Calculated properties

HSE06 + spin-orbit coupling gives conduction electrons in matlockite-type strontium fluorobromide a Seebeck coefficient at 300 K (doping 1e+18 per cm³) of -412 μV/K, a Seebeck coefficient at 300 K (doping 1e+19 per cm³) of -230 μV/K and a Seebeck coefficient at 300 K (doping 1e+20 per cm³) of -90 μV/K.

HSE06 + spin-orbit coupling gives valence-band holes in Ta2BiO6F (Imma, orthorhombic) a Seebeck coefficient at 300 K (doping 1e+18 per cm³) of 770 μV/K, a Seebeck coefficient at 300 K (doping 1e+19 per cm³) of 571 μV/K, a Seebeck coefficient at 300 K (doping 1e+20 per cm³) of 373 μV/K and a Seebeck coefficient at 300 K (doping 1e+21 per cm³) of 179 μV/K.

HSE06 + spin-orbit coupling gives conduction electrons in AlGa2AsTe3 (Cm, monoclinic) a Seebeck coefficient at 300 K (doping 1e+18 per cm³) of -405 μV/K, a Seebeck coefficient at 300 K (doping 1e+19 per cm³) of -229 μV/K, a Seebeck coefficient at 300 K (doping 1e+20 per cm³) of -99 μV/K and a Seebeck coefficient at 300 K (doping 1e+21 per cm³) of -31 μV/K.

HSE06 + spin-orbit coupling predicts that valence-band holes in ordered GeTe0.25Se0.75 (Pmn21, orthorhombic) has a Seebeck coefficient at 300 K (doping 1e+18 per cm³) of 465 μV/K, a Seebeck coefficient at 300 K (doping 1e+19 per cm³) of 276 μV/K, a Seebeck coefficient at 300 K (doping 1e+20 per cm³) of 130 μV/K and a Seebeck coefficient at 300 K (doping 1e+21 per cm³) of 52 μV/K.

HSE06 + spin-orbit coupling predicts that conduction electrons in In2Pd2O7 (Fd-3m, cubic) has a Seebeck coefficient at 300 K (doping 1e+18 per cm³) of -732 μV/K, a Seebeck coefficient at 300 K (doping 1e+19 per cm³) of -534 μV/K, a Seebeck coefficient at 300 K (doping 1e+20 per cm³) of -338 μV/K and a Seebeck coefficient at 300 K (doping 1e+21 per cm³) of -166 μV/K.

HSE06 + spin-orbit coupling gives valence-band holes in cubic pyrochlore yttrium pyrogermanate a Seebeck coefficient at 300 K (doping 1e+18 per cm³) of 768 μV/K, a Seebeck coefficient at 300 K (doping 1e+19 per cm³) of 569 μV/K, a Seebeck coefficient at 300 K (doping 1e+20 per cm³) of 372 μV/K and a Seebeck coefficient at 300 K (doping 1e+21 per cm³) of 181 μV/K.

HSE06 + spin-orbit coupling gives valence-band holes in WAl2O6 (P42/mnm, tetragonal) a Seebeck coefficient at 300 K (doping 1e+18 per cm³) of 557 μV/K, a Seebeck coefficient at 300 K (doping 1e+19 per cm³) of 360 μV/K, a Seebeck coefficient at 300 K (doping 1e+20 per cm³) of 174 μV/K and a Seebeck coefficient at 300 K (doping 1e+21 per cm³) of 47 μV/K.

r2SCAN + spin-orbit coupling predicts that holes in Ba2SrHf2O7 (I4/mmm) has a Seebeck coefficient at 300 K (doping 1e+18 per cm³) of 775 μV/K, a Seebeck coefficient at 300 K (doping 1e+19 per cm³) of 576 μV/K, a Seebeck coefficient at 300 K (doping 1e+20 per cm³) of 379 μV/K and a Seebeck coefficient at 300 K (doping 1e+21 per cm³) of 189 μV/K.

r2SCAN + spin-orbit coupling gives valence-band holes in WInBiO6 (P-31c, trigonal) a Seebeck coefficient at 300 K (doping 1e+18 per cm³) of 412 μV/K, a Seebeck coefficient at 300 K (doping 1e+19 per cm³) of 221 μV/K, a Seebeck coefficient at 300 K (doping 1e+20 per cm³) of 71 μV/K and a Seebeck coefficient at 300 K (doping 1e+21 per cm³) of 41 μV/K.

HSE06 + spin-orbit coupling predicts that electrons in La2HfN2Se2 (I4/mmm) has a Seebeck coefficient at 300 K (doping 1e+18 per cm³) of -470 μV/K, a Seebeck coefficient at 300 K (doping 1e+19 per cm³) of -273 μV/K, a Seebeck coefficient at 300 K (doping 1e+20 per cm³) of -96 μV/K and a Seebeck coefficient at 300 K (doping 1e+21 per cm³) of -31 μV/K.

r2SCAN + spin-orbit coupling predicts that electrons in AuTe2Cl (Cmcm) (remark: The undoped crystal's own electrons and holes change the coefficient by 10 μV/K or more up to 10²⁰ per cm³ at 300 K, up to 10²¹ at 600 K and up to 10²¹ at 900 K, and the second set's often at heavier doping and lower temperature too. Those values hang on the overlap, and on giving electrons and holes the same relaxation time. r2SCAN can close a real gap. HSE06 gives these bands no gap) has a Seebeck coefficient at 300 K (doping 1e+18 per cm³) of -3 μV/K, a Seebeck coefficient at 300 K (doping 1e+20 per cm³) of -8 μV/K and a Seebeck coefficient at 300 K (doping 1e+21 per cm³) of -57 μV/K.

r2SCAN + spin-orbit coupling predicts that conduction electrons in La2Si2O7 (lanthanum disilicate) (P21/c, monoclinic) has a Seebeck coefficient at 300 K (doping 1e+18 per cm³) of -447 μV/K, a Seebeck coefficient at 300 K (doping 1e+19 per cm³) of -253 μV/K and a Seebeck coefficient at 300 K (doping 1e+20 per cm³) of -94 μV/K.

r2SCAN + spin-orbit coupling gives valence-band holes in defect-spinel aluminium sulphide a Seebeck coefficient at 300 K (doping 1e+18 per cm³) of 636 μV/K, a Seebeck coefficient at 300 K (doping 1e+19 per cm³) of 438 μV/K, a Seebeck coefficient at 300 K (doping 1e+20 per cm³) of 240 μV/K and a Seebeck coefficient at 300 K (doping 1e+21 per cm³) of 47 μV/K.

r2SCAN + spin-orbit coupling predicts that conduction electrons in rhombohedral scandium trifluoride (R-3c, rhombohedral) has a Seebeck coefficient at 300 K (doping 1e+18 per cm³) of -759 μV/K, a Seebeck coefficient at 300 K (doping 1e+19 per cm³) of -561 μV/K, a Seebeck coefficient at 300 K (doping 1e+20 per cm³) of -363 μV/K and a Seebeck coefficient at 300 K (doping 1e+21 per cm³) of -170 μV/K.

r2SCAN + spin-orbit coupling predicts that holes in CsAl(SO4)2 (P-3m1) has a Seebeck coefficient at 300 K (doping 1e+18 per cm³) of 794 μV/K, a Seebeck coefficient at 300 K (doping 1e+19 per cm³) of 596 μV/K, a Seebeck coefficient at 300 K (doping 1e+20 per cm³) of 398 μV/K and a Seebeck coefficient at 300 K (doping 1e+21 per cm³) of 207 μV/K.

HSE06 + spin-orbit coupling gives holes in ScPtBi (F-43m) a Seebeck coefficient at 300 K (doping 1e+18 per cm³) of 26 μV/K, a Seebeck coefficient at 300 K (doping 1e+19 per cm³) of 135 μV/K and a Seebeck coefficient at 300 K (doping 1e+20 per cm³) of 65 μV/K.

HSE06 + spin-orbit coupling predicts that valence-band holes in PbC4NH5S2 (P-1, triclinic) has a Seebeck coefficient at 300 K (doping 1e+18 per cm³) of 588 μV/K, a Seebeck coefficient at 300 K (doping 1e+19 per cm³) of 391 μV/K, a Seebeck coefficient at 300 K (doping 1e+20 per cm³) of 207 μV/K and a Seebeck coefficient at 300 K (doping 1e+21 per cm³) of 58 μV/K.

r2SCAN + spin-orbit coupling predicts that valence-band holes in PtK2 (Fm-3m, cubic) (remark: The undoped crystal's own electrons and holes change the coefficient by 10 μV/K or more up to 10¹⁸ per cm³ at 600 K and up to 10²⁰ at 900 K, and the second set's often at heavier doping and lower temperature too. Those values, of which some even have their sign reversed, hang on the gap, and on giving electrons and holes the same relaxation time. HSE06 gives these bands a gap of 1.79 eV; The holes are so heavy that they may hop rather than move in bands, which the calculation assumes) has a Seebeck coefficient at 300 K (doping 1e+18 per cm³) of 831 μV/K, a Seebeck coefficient at 300 K (doping 1e+19 per cm³) of 632 μV/K, a Seebeck coefficient at 300 K (doping 1e+20 per cm³) of 434 μV/K and a Seebeck coefficient at 300 K (doping 1e+21 per cm³) of 238 μV/K.

HSE06 + spin-orbit coupling gives electrons in SbAsTe3 (C2/m) a Seebeck coefficient at 300 K (doping 1e+18 per cm³) of -452 μV/K, a Seebeck coefficient at 300 K (doping 1e+19 per cm³) of -258 μV/K, a Seebeck coefficient at 300 K (doping 1e+20 per cm³) of -101 μV/K and a Seebeck coefficient at 300 K (doping 1e+21 per cm³) of -21 μV/K.

r2SCAN + spin-orbit coupling predicts that valence-band holes in ZnK3H5 (I4/mcm, tetragonal) has a Seebeck coefficient at 300 K (doping 1e+18 per cm³) of 599 μV/K, a Seebeck coefficient at 300 K (doping 1e+19 per cm³) of 402 μV/K, a Seebeck coefficient at 300 K (doping 1e+20 per cm³) of 216 μV/K and a Seebeck coefficient at 300 K (doping 1e+21 per cm³) of 89 μV/K.

r2SCAN + spin-orbit coupling gives valence-band holes in Y2SrGeN4 (Cmcm, orthorhombic) a Seebeck coefficient at 300 K (doping 1e+18 per cm³) of 623 μV/K, a Seebeck coefficient at 300 K (doping 1e+19 per cm³) of 428 μV/K, a Seebeck coefficient at 300 K (doping 1e+20 per cm³) of 252 μV/K and a Seebeck coefficient at 300 K (doping 1e+21 per cm³) of 105 μV/K.

HSE06 + spin-orbit coupling gives valence-band holes in Re2SbO6 (C2/c, monoclinic) a Seebeck coefficient at 300 K (doping 1e+18 per cm³) of -4 μV/K, a Seebeck coefficient at 300 K (doping 1e+19 per cm³) of -4 μV/K, a Seebeck coefficient at 300 K (doping 1e+20 per cm³) of -4 μV/K and a Seebeck coefficient at 300 K (doping 1e+21 per cm³) of -5 μV/K.

HSE06 + spin-orbit coupling gives conduction electrons in BeF2 (beryllium fluoride) (P6222, hexagonal) a Seebeck coefficient at 300 K (doping 1e+18 per cm³) of -442 μV/K, a Seebeck coefficient at 300 K (doping 1e+19 per cm³) of -248 μV/K and a Seebeck coefficient at 300 K (doping 1e+20 per cm³) of -89 μV/K.

HSE06 + spin-orbit coupling gives conduction electrons in AlTa3P6O24 (R3, rhombohedral) (remark: The electrons are so heavy that they may hop rather than move in bands, which the calculation assumes) a Seebeck coefficient at 300 K (doping 1e+18 per cm³) of -696 μV/K, a Seebeck coefficient at 300 K (doping 1e+19 per cm³) of -498 μV/K, a Seebeck coefficient at 300 K (doping 1e+20 per cm³) of -301 μV/K and a Seebeck coefficient at 300 K (doping 1e+21 per cm³) of -112 μV/K.

HSE06 + spin-orbit coupling gives valence-band holes in Y2SeS2 (Immm, orthorhombic) a Seebeck coefficient at 300 K (doping 1e+18 per cm³) of 553 μV/K, a Seebeck coefficient at 300 K (doping 1e+19 per cm³) of 356 μV/K, a Seebeck coefficient at 300 K (doping 1e+20 per cm³) of 173 μV/K and a Seebeck coefficient at 300 K (doping 1e+21 per cm³) of 59 μV/K.

HSE06 + spin-orbit coupling predicts that valence-band holes in ZnCu2SiTeS3 (Cm, monoclinic) has a Seebeck coefficient at 300 K (doping 1e+18 per cm³) of 609 μV/K, a Seebeck coefficient at 300 K (doping 1e+19 per cm³) of 412 μV/K, a Seebeck coefficient at 300 K (doping 1e+20 per cm³) of 220 μV/K and a Seebeck coefficient at 300 K (doping 1e+21 per cm³) of 59 μV/K.

r2SCAN + spin-orbit coupling predicts that valence-band holes in MoO2Br2 (molybdenum dibromide dioxide) (Cc, monoclinic) (remark: The undoped crystal's own electrons and holes change the coefficient by 10 μV/K or more up to 10¹⁸ per cm³ at 900 K, and the second set's often at heavier doping and lower temperature too. Those values hang on the gap, and on giving electrons and holes the same relaxation time. r2SCAN usually makes a gap too narrow. HSE06 gives these bands a gap of 1.98 eV) has a Seebeck coefficient at 300 K (doping 1e+18 per cm³) of 589 μV/K, a Seebeck coefficient at 300 K (doping 1e+19 per cm³) of 393 μV/K, a Seebeck coefficient at 300 K (doping 1e+20 per cm³) of 213 μV/K and a Seebeck coefficient at 300 K (doping 1e+21 per cm³) of 91 μV/K.

HSE06 + spin-orbit coupling gives valence-band holes in Ge3Sb4O12 (I-43d, cubic) a Seebeck coefficient at 300 K (doping 1e+18 per cm³) of 678 μV/K, a Seebeck coefficient at 300 K (doping 1e+19 per cm³) of 480 μV/K, a Seebeck coefficient at 300 K (doping 1e+20 per cm³) of 284 μV/K and a Seebeck coefficient at 300 K (doping 1e+21 per cm³) of 99 μV/K.

r2SCAN + spin-orbit coupling gives electrons in BaPdS2 (Cmcm) (remark: The undoped crystal's own electrons and holes change the coefficient by 10 μV/K or more up to 10¹⁹ per cm³ at 600 K and up to 10²⁰ at 900 K, and the second set's often at heavier doping and lower temperature too. Those values hang on the gap, and on giving electrons and holes the same relaxation time. r2SCAN usually makes a gap too narrow. HSE06 gives these bands a gap of 1.19 eV) a Seebeck coefficient at 300 K (doping 1e+18 per cm³) of -423 μV/K, a Seebeck coefficient at 300 K (doping 1e+19 per cm³) of -238 μV/K, a Seebeck coefficient at 300 K (doping 1e+20 per cm³) of -97 μV/K and a Seebeck coefficient at 300 K (doping 1e+21 per cm³) of -73 μV/K.

r2SCAN + spin-orbit coupling gives holes in TaSeO5 (P1) (remark: The holes are so heavy that they may hop rather than move in bands, which the calculation assumes) a Seebeck coefficient at 300 K (doping 1e+18 per cm³) of 739 μV/K, a Seebeck coefficient at 300 K (doping 1e+19 per cm³) of 540 μV/K, a Seebeck coefficient at 300 K (doping 1e+20 per cm³) of 343 μV/K and a Seebeck coefficient at 300 K (doping 1e+21 per cm³) of 148 μV/K.

HSE06 + spin-orbit coupling gives valence-band holes in Sn5O6 (P21/c, monoclinic) a Seebeck coefficient at 300 K (doping 1e+18 per cm³) of 558 μV/K, a Seebeck coefficient at 300 K (doping 1e+19 per cm³) of 362 μV/K, a Seebeck coefficient at 300 K (doping 1e+20 per cm³) of 184 μV/K and a Seebeck coefficient at 300 K (doping 1e+21 per cm³) of 56 μV/K.

HSE06 + spin-orbit coupling gives valence-band holes in Y2SrS4 (Cmcm, orthorhombic) a Seebeck coefficient at 300 K (doping 1e+18 per cm³) of 523 μV/K, a Seebeck coefficient at 300 K (doping 1e+19 per cm³) of 328 μV/K and a Seebeck coefficient at 300 K (doping 1e+20 per cm³) of 152 μV/K.